Task: estimate the r²SCAN with HSE06 band edges result for a zinc self-interstitial in MgSe$_3$Zn$_2$ (Cc) (remark: further charges may be stable).
Answer: (2+/0) transition level above the valence band 2.07 eV and (2+/0) transition level below the conduction band 0.72 eV

Q: What does r2SCAN give for a (100) slab of Hg$_2$Mg$_4$Si (P4/mmm)?
A: The E$_{surf}$ is 0.73 J/m².

Q: What does r2SCAN give for Ag$_2$IrY$_8$ (C2/m)?
A: The mean atoms-in-molecules (AIM) charge on Y is 1.15 e, the mean atoms-in-molecules (AIM) charge on Ir is -3.73 e and the mean atoms-in-molecules (AIM) charge on Ag is -2.75 e.

Q: What does r²SCAN+SOC give for holes in ordered ZnSiSb$_{0.5}$As$_{1.5}$ (C2) (remark: The undoped crystal's own electrons and holes change the coefficient by 10 μV/K or more up to 10¹⁸ per cm³ at 900 K, and the second set's often at heavier doping and lower temperature too. Those values hang on the gap, and on giving electrons and holes the same relaxation time. r2SCAN usually makes a gap too narrow. HSE06 gives these bands a gap of 1.29 eV)?
A: The maximum S²σ/τ at 300 K is 8.0 ×10¹⁰ W/(m K² s), the maximum S²σ/τ at 600 K is 31 ×10¹⁰ W/(m K² s) and the maximum S²σ/τ at 900 K is 60 ×10¹⁰ W/(m K² s).

Q: What does r²SCAN+rVV10 give for NaCaLaCl6 (P-31c)?
A: The mean atoms-in-molecules (AIM) charge on Na is 0.90 e, the mean atoms-in-molecules (AIM) charge on Ca is 1.59 e, the mean atoms-in-molecules (AIM) charge on La is 2.13 e and the mean atoms-in-molecules (AIM) charge on Cl is -0.77 e.

Task: estimate the r²SCAN+U result for CaCrO$_8$P$_2$ (C2/m).
Answer: magnetization M 0.17 Bohr magnetons per atom

Q: What does r2SCAN give for MnS$_6$Y$_3$ (Cmc2$_1$)?
A: The elastic stiffness constant C$_{44}$ is 22.5 GPa, the elastic stiffness constant C$_{55}$ is 12.3 GPa and the elastic stiffness constant C$_{66}$ is 14.6 GPa.

Task: estimate the r2SCAN result for a (100) slab of B2 BePd (Pm$\bar{3}$m) (terminated by Be over Pd and, on the other side, terminated by Pd over Be).
Answer: averaged surface energy E$_{surf}$ 2.06 J/m² and average tensile surface stress (τ$_{11}$ + τ$_{22}$)/2 0.9 N/m

Q: What does r2SCAN give for T′-neodymium copper oxide (remark: in its own antiferromagnetic order; 4f moments left out)?
A: The magnetization M is 0.00 Bohr magnetons per atom.

Q: What does r²SCAN+D3(BJ) give for HfSn2S6 (P-31m)?
A: The volume per atom is 23.1 Å³/atom.

Task: estimate the r2SCAN result for MnNi$_{12}$Sb$_3$ (P4/mmm).
Answer: mean atoms-in-molecules (AIM) charge on Mn 0.70 e, mean atoms-in-molecules (AIM) charge on Ni -0.14 e and mean atoms-in-molecules (AIM) charge on Sb 0.32 e

Q: What does PET-OMAD-S+D3(BJ) (machine-learned potential) give for ordered Cs$_{0.5}$K$_{0.5}$Na$_{0.5}$Li$_{0.5}$Te (Pmm2)?
A: The excess enthalpy over a mechanical mixture of P4mm CsKNa$_2$Te$_2$ and P4mm CsKLi$_2$Te$_2$ is 21.52 meV per atom.

Q: What does HSE06 give for BaCo$_3$Pb$_2$ (P6/mmm) (remark: doubtful: the cell isn't fully relaxed)?
A: The formation energy from the elements is 0.07 eV per atom.

Task: estimate the rev-vdW-DF2 result for Re3S4Se2 (P3m1).
Answer: formation energy from the elements -0.28 eV per atom

Q: What does r²SCAN with HSE06 band edges give for a silicon substitutional on gallium in AuGaS$_2$ (Cc)?
A: The (1−/2−) double acceptor level above the valence band is 2.12 eV and the (1−/2−) double acceptor level below the conduction band is 0.03 eV.

Task: estimate the r2SCAN result for InNbTeO5(TeO3) (Pca21).
Answer: root-mean-square displacement of indium atoms along a at 298 K 0.076 Å, rms displacement u$_{rms}$ of In along [010] at T = 298 K 0.094 Å, √⟨u_c²⟩ of In at 298 K 0.088 Å, root-mean-square displacement of niobium atoms along a at 298 K 0.064 Å, rms displacement u$_{rms}$ of Nb along [010] at T = 298 K 0.075 Å and √⟨u_c²⟩ of Nb at 298 K 0.064 Å

Q: What does r2SCAN give for a (10$\bar{1}$0) slab of Al$_9$BaIr (P6$_3$/mmc) (terminated by a half-occupied layer of Ba over Al)?
A: The tensile surface stress τ averaged over in-plane directions is 0.4 N/m.

Q: What does r2SCAN give for Dy2Fe3Si5 (P4/mnc)?
A: The d$_{NN}$(Fe–Si) is 2.30 Å and the d$_{NN}$(Dy–Si) is 2.74 Å.

Q: What does r2SCAN give for Zr3Zn4Ga2 (C2/m)?
A: The modulus of rigidity (G) is 85.4 GPa, the Young's modulus is 207 GPa, the negative ratio of transverse to axial strain is 0.21, the density is 7.30 g/cm^3, the bulk modulus is 119 GPa and the universal anisotropy is 0.27.

Q: What does r2SCAN give for Al$_4$Au$_3$Ba (P4/mmm)?
A: The real part of the relative permittivity at 633 nm is -8.5 and the imaginary dielectric function ε$_2$(633 nm) is 10.

Q: What does r2SCAN give for O$_{12}$Sc$_4$Ti$_3$ (P1)?
A: The mean phonon frequency ⟨ω⟩ for Sc atoms is 275 1/cm, the mean phonon frequency ⟨ω⟩ for Ti atoms is 297 1/cm and the mean phonon frequency ⟨ω⟩ for O atoms is 443 1/cm.

Q: What does r²SCAN+rVV10 give for La$_2$Na$_3$NpS$_6$ (C2/m)?
A: The formation energy from the elements is -2.05 eV per atom.

Task: estimate the HSE06 result for ordered Mg$_{0.5}$Zn$_{0.5}$S (R3m).
Answer: calculated energy gap 3.66 eV

Task: estimate the r2SCAN result for GeMg$_6$Pb$_2$ (Immm).
Answer: electron effective mass along a 0.19 m_e, electron effective mass along [010] 0.38 m_e and electron effective mass along c 0.42 m_e

Q: What does r2SCAN give for La2Ag (I4/mcm)?
A: The bulk resistivity times mean free path along the axis where the product is largest is 19.0 ×10⁻¹⁶ Ω m².

Task: estimate the r2SCAN result for InPtSc (Pnma).
Answer: bandgap calculated with spin–orbit coupling (SOC) 0.00 eV

Task: estimate the r2SCAN result for ordered Hf$_{0.5}$Zr$_{1.5}$InC (P3m1).
Answer: bulk resistivity times mean free path along the axis where the product is largest 88.7 ×10⁻¹⁶ Ω m²

In the lab, YbTe (Fm-3m) shows a bulk modulus of 46 GPa.
Q: What does r²SCAN+rVV10 give for rock-salt ytterbium monotelluride?
A: The modulus of rigidity (G) is 32.9 GPa, the Young's modulus is 79.3 GPa, the negative ratio of transverse to axial strain is 0.21, the density is 8.27 g/cm^3, the bulk modulus is 44.9 GPa and the universal anisotropy is 1.1.

Q: What does r2SCAN give for Ge$_2$N$_4$Si (P2$_1$/m)?
A: The formation energy from the elements is -0.51 eV per atom.

Q: What does r2SCAN give for Be3Zn3S5Se (P3m1) (-2% biaxial strain in the (0001) plane)?
A: The strain energy E$_s$ is 7.878 meV per atom and the avg. in-plane stress (+ = tension) is -3.723 GPa.

Task: estimate the r²SCAN+rVV10 result for BiF$_3$Hg$_2$O$_3$Ta (Pc).
Answer: modulus of rigidity (G) 22 GPa and Young's modulus 60 GPa

Q: What does r2SCAN give for a Hf contact on 6H-SiC(000$\bar{1}$)?
A: The interface energy per unit area is -0.83 J/m².